Computed values

Crystal	Space group	Case	Functional	Remark	Result
β-B2O3	Cmc2_1	O self-interstitial	r2SCAN with HSE06 band edges	-	(2+/+) thermodynamic transition level above the valence band edge 0.26 eV; (2+/+) thermodynamic transition level below the conduction band edge 10.37 eV; (+/0) thermodynamic transition level above the valence band edge 2.61 eV; (+/0) thermodynamic transition level below the conduction band edge 8.03 eV; (0/2−) thermodynamic transition level above the valence band edge 4.40 eV; (0/2−) thermodynamic transition level below the conduction band edge 6.23 eV
Cu3Si	Pm-3n	-	DFT-r2SCAN	-	unscreened Drude ħω_p 5.21 eV; energy of the lowest-lying plasmon 18.50 eV; −ε_1/ε_2 at 633 nm 0.07; solar energy absorption of an opaque layer 38 %; T_vis of a 10 nm film 12 %; mean interband ε″ (800–2500 nm) 19
Al7YN8	Cm	-	DFT-r2SCAN	-	average linear coefficient of thermal expansion (CTE) at 1300 K 6.1 10⁻⁶/K
Si(111) contacted by CoSi, with Pt segregated at the interface	-	-	DFT-r2SCAN	-	interface energy E_int 0.99 J/m^2
ZnN6	C2	-	DFT-r2SCAN	-	mean Bader atomic volume of zinc 11.4 Å^3; mean Bader atomic volume of nitrogen 14.4 Å^3
Ga5Mn2	P4/mbm	-	DFT-r2SCAN	-	C_abs/V of a small sphere in water (400–700 nm) 13 μm²/μm³; C_abs/V of a small sphere in water (700–1350 nm) 4.2 μm²/μm³
CoCrH	Pmma	-	DFT-r2SCAN	-	avg. Bader charge (Cr) 0.81 e; avg. Bader charge (Co) -0.32 e; avg. Bader charge (H) -0.48 e
Pt(100) on top of SrHCl(001)	-	-	r2SCAN+rVV10	this method failed a lab check: work of separation	ideal work of separation (W_sep) 0.670 J/m^2
amorphous SiO2-Al2O3-SrO-Li2O (molar ratio 72:8.6:13.7:5.7)	-	-	r2SCAN+rVV10	a learned potential made the glass	⟨Z*⟩ of Al 2.65 e; ⟨Z*⟩ of Li 1.05 e; ⟨Z*⟩ of O -1.66 e; ⟨Z*⟩ of Si 3.10 e; ⟨Z*⟩ of Sr 2.41 e
Rh2Ni2La3Si4	Immm	-	DFT-r2SCAN	-	La 5d PDOS at E_F (states/eV/La atom) 0.61; La 4f PDOS at E_F (states/eV/La atom) 0.088; Ni 3d PDOS at E_F (states/eV/Ni atom) 0.64; Rh 4d PDOS at E_F (states/eV/Rh atom) 0.52; Si 3p PDOS at E_F (states/eV/Si atom) 0.53
Cr2PdO6	Pnnm	-	r2SCAN+U	-	Pd RMS displacement per axis at 0 K 0.028 Å; Cr RMS displacement per axis at 0 K 0.036 Å; O RMS displacement per axis at 0 K 0.051 Å
PdS2O8	C2/m	-	DFT-HSE06	-	calculated band gap 2.8 eV
Ta2Sr2O7	Fd-3m	-	DFT-r2SCAN	-	shear modulus of elasticity 105 GPa; Young's modulus 260 GPa
ReW2SSe5	Cm	(001) in-plane biaxial strain of +1.5%	r2SCAN+D3(BJ)	-	longest Re bond length in the first coordination shell 2.542 Å; strain component in the direction normal to (001) -0.988 %
GaInK2Br4	P2/m	-	r2SCAN+rVV10	-	m_e*[010] 0.39 m_e; m_e*[001] 0.40 m_e; conduction-band effective mass along the bc-plane normal 0.84 m_e
Co5Ta4As5	I-4	-	r2SCAN+SOC	The undoped crystal's own electrons and holes change the coefficient by 10 μV/K or more up to 10¹⁹ per cm³ at 900 K, and the second set's often at heavier doping and lower temperature too. Those values, of which some even have their sign reversed, hang on the gap, and on giving electrons and holes the same relaxation time. r2SCAN usually makes a gap too narrow. HSE06 gives these bands a gap of 1.81 eV; The holes are so heavy that they may hop rather than move in bands, which the calculation assumes	Seebeck coefficient S (undoped, DOS scattering, 900 K) -777 μV K⁻¹